Computed values

SnAuCu6 [P-6m2] was studied in r2SCAN, where its Re(ε) at 633 nm equals -16 and its imaginary part of the relative permittivity at 633 nm equals 9.2.
Within r2SCAN, NiMgSc [I4mm] is found to have a Re(ε) at 633 nm of -1.3 and an imaginary part of the relative permittivity at 633 nm of 11.
Within r2SCAN, WVN [P4/nmm] is found to have a Re(ε) at 633 nm of 12 and an imaginary part of the relative permittivity at 633 nm of 24.
In4RuCa [Pmma] was studied in r2SCAN, where its Re(ε) at 633 nm equals 3.2 and its imaginary part of the relative permittivity at 633 nm equals 26.
Within r2SCAN+rVV10, Sr4SbAs2 [I-42d] is found to have a Re(ε) at 633 nm of 6.1 and an imaginary part of the relative permittivity at 633 nm of 0.22.
Within r2SCAN, In6Ag6Ba [Immm] is found to have a Re(ε) at 633 nm of -20 and an imaginary part of the relative permittivity at 633 nm of 24.
Within r2SCAN, YZr4N6 [Cmcm] is found to have a Re(ε) at 633 nm of 5.2 and an imaginary part of the relative permittivity at 633 nm of 0.98.
Al2Y3Ge4 [C2/m] was studied in r2SCAN, where its Re(ε) at 633 nm equals 12 and its imaginary part of the relative permittivity at 633 nm equals 20.